Calculated properties

Calculations on NaCu$_{4}$S$_{4}$ (sodium copper sulfide) (P-3m1) with r2SCAN yield a closest S–S contact distance of 2.11 Å, a d$_{NN}$(Cu–S) of 2.22 Å and a d$_{NN}$(Na–S) of 2.92 Å.
Calculations on FeLaMnO$_{6}$Sr (Pmma) with r2SCAN+U yield a d$_{NN}$(Mn–O) of 1.89 Å, a d$_{NN}$(Fe–O) of 1.92 Å, a d$_{NN}$(La–O) of 2.46 Å and a d$_{NN}$(Sr–O) of 2.49 Å.
With r2SCAN, we obtain for In2HfF6 (P-3m1) a d$_{NN}$(Hf–F) of 2.00 Å and a d$_{NN}$(In–F) of 2.30 Å.
Calculations on Ga2Te3 (P21/c) with r2SCAN+rVV10 yield a d$_{NN}$(Ga–Te) of 2.56 Å.